According to HSE06 hybrid DFT, Sr2MnO2Cl2 (I4/mmm, No. 139) has a volume of 18.8 Å³ per atom.
According to DFT (PBEsol), SrCu2O2 (I41/amd) (-1% biaxial strain in the (100) plane) has a calculated smallest direct gap of 1.731 eV. Experimentally, unstrained SrCu2O2 (tetragonal, I41/amd) has an optical gap of 3.3 eV (direct, approximate).
According to PET-MAD-S 1.6 (machine-learned potential), intermetallic Y4Ir7Pb6 (Im-3m, No. 229) (+1% [001] uniaxial strain) has an energy relative to the unstrained cell of 1.028 meV/atom and a uniaxial stress, positive in tension of 1.643 GPa.
At the rMS-RPBEl level, Zr2Si (zirconium silicide) (P-62m, No. 189) shows a density of states within about 0.2 eV of the Fermi level of 0.718 states/eV per atom.